Computed values

r2SCAN gives orthorhombic Ga3LaSc in Cmcm an interband ε2 (3 eV) of 14 and an interband ε2 (5 eV) of 11.
r2SCAN predicts that tetragonal BiGa2Zr5 in I4/mcm has an interband ε2 (3 eV) of 13 and an interband ε2 (5 eV) of 9.5.
r2SCAN gives tetragonal Ga12Hf3Sc in P4mm an interband ε2 (0.5 eV) of 36, an interband ε2 (0.75 eV) of 29, an interband ε2 (1 eV) of 30, an interband ε2 (1.25 eV) of 32, an interband ε2 (1.5 eV) of 35 and an interband ε2 (2 eV) of 40.
r2SCAN gives tetragonal Au2GeZr in P4/mmm an interband ε2 (3 eV) of 14 and an interband ε2 (5 eV) of 8.9.
r2SCAN gives monoclinic GaPS2Y4 in P2/m an interband ε2 (3 eV) of 7.7 and an interband ε2 (5 eV) of 6.6.
r2SCAN gives Sr2CaMg9 in R-3m an interband ε2 (3 eV) of 4.8 and an interband ε2 (5 eV) of 1.6.
r2SCAN gives trigonal ordered YPt2Ga0.5Al0.5 in P-3m1 an interband ε2 (0.5 eV) of 70, an interband ε2 (0.75 eV) of 54, an interband ε2 (1 eV) of 33, an interband ε2 (1.25 eV) of 22, an interband ε2 (1.5 eV) of 19 and an interband ε2 (2 eV) of 11.
r2SCAN predicts that tetragonal Ag2AlSc3 in P4/mmm has an interband ε2 (3 eV) of 8.5 and an interband ε2 (5 eV) of 6.3.
r2SCAN predicts that hexagonal Rh9Sb3Si2Y3 in P-62m has an interband ε2 (3 eV) of 12 and an interband ε2 (5 eV) of 10.
r2SCAN predicts that monoclinic Ag2La8Pd in C2/m has an interband ε2 (0.5 eV) of 96, an interband ε2 (0.75 eV) of 68, an interband ε2 (1 eV) of 50, an interband ε2 (1.25 eV) of 40, an interband ε2 (1.5 eV) of 33 and an interband ε2 (2 eV) of 20.
r2SCAN predicts that monoclinic Al2CoSi2 in C2/m has an interband ε2 (0.5 eV) of 27, an interband ε2 (0.75 eV) of 29, an interband ε2 (1 eV) of 26, an interband ε2 (1.25 eV) of 24, an interband ε2 (1.5 eV) of 24 and an interband ε2 (2 eV) of 27.
r2SCAN gives Hf2PTe in P63/mmc an interband ε2 (0.5 eV) of 10, an interband ε2 (0.75 eV) of 24, an interband ε2 (1 eV) of 29, an interband ε2 (1.25 eV) of 31, an interband ε2 (1.5 eV) of 20 and an interband ε2 (2 eV) of 10.